First-principles data

Within r²SCAN, CoVMoN4 [P4_122] is found to have a formation energy per atom of -0.4 eV atom⁻¹.
Cd2Sn2Sb3P [C2] was studied in HSE06+SOC, where its undoped electrical conductivity normalised by relaxation time τ (third principal axis, 300 K) equals 0.0036 ×10¹⁸ per Ω m s, its undoped electrical conductivity normalised by relaxation time τ (third principal axis, 600 K) equals 0.13 ×10¹⁸ per Ω m s and its undoped electrical conductivity normalised by relaxation time τ (third principal axis, 900 K) equals 0.49 ×10¹⁸ per Ω m s.
Within r²SCAN, BaPd2In3 [Cmcm] is found to have a ħω_ph at 50% of cumulative ρ(77 K) of 8.4 meV.
Within r²SCAN, Ba2ZnIn4Al3 [P-4m2] is found to have a g(EF) of 0.31 per eV per atom.
Within GGA-PBEsol, YLaInSn [F-43m] (remark: doubtful: the cell is unstable against strain in DFT) is found to have an elastic tensor component C11 of 49.21 GPa, an elastic tensor component C12 of 65.09 GPa and an elastic tensor component C44 of 25.24 GPa.
Within PET-OMat-S (machine-learned potential), a neutral N-on-C antisite defect in Mn2FeC6N6 [P-31m] (vs. pure elements, 30 atoms/cell) is found to have a ΔEf of 0.2 eV.
A Sb-on-S antisite defect in YSbS3 [P2_1/m] (2e Wyckoff site, (x, y, z) = (0.46, 0.25, 0.33)) was studied in r2SCAN+rVV10 with HSE06 band edges, where its ZPL of the conduction-band-to-defect transition (initial charge state 0) equals 0.77 eV, its reorganisation energy λ for electron capture by a centre of charge 0 equals 0.68 eV, its average phonon energy ⟨ħω⟩ for electron trapping at a defect of charge 0 equals 11 meV, its HR factor S, lower limit (e⁻ capture, charge state 0) equals 59.2 and its classical energy barrier to non-radiative electron capture by the defect in charge state 0 equals 0.00 eV.
Li at the Sr position in SrSc2(SeO3)4 [P-1] (under the most favorable growth conditions for the defect) was studied in r2SCAN with HSE06 band edges (remark: further charges may be stable), where its formation energy at the VBM for charge state -1 equals 2.69 eV.